Computed values

## cobalt hexafluorosilicate (R3̄), double counting: following, kelvin: 1200
PBEsol+DMFT at 1200 K, paramagnetic results
paramagnet's largest lasting local moment along one axis by DMFT: 2.9 μB
largest instantaneous local moment along one axis by DMFT: 2.96 μB

## MoFeZnO₄ (Imma), double counting: following, kelvin: 600
PBEsol+DMFT at 600 K, paramagnetic results
paramagnet's largest lasting local moment along one axis by DMFT: 4.8 μB
largest instantaneous local moment along one axis by DMFT: 4.78 μB

## sodium nickel oxide (P2₁/c), double counting: following, kelvin: 600
PBEsol+DMFT at 600 K, paramagnetic results
paramagnet's largest lasting local moment along one axis by DMFT: 1.0 μB
largest instantaneous local moment along one axis by DMFT: 1.38 μB

## VNiO₃ (P1̄), double counting: fixed, kelvin: 600
PBEsol+DMFT at 600 K with a fixed double counting, paramagnetic results
paramagnet's largest lasting local moment along one axis by DMFT: 1.7 μB
largest instantaneous local moment along one axis by DMFT: 1.80 μB